DFT results

Task: estimate the r²SCAN result for Cs5Rb10Cu15SbO4(AsO4)9 in Cm, No. 8.
Answer: net moment 0.00 μB/formula unit

Q: What does r2SCAN+rVV10 give for CsZn4BiAs2 in P4/mmm, No. 123?
A: The net moment is 0.00 μB/formula unit.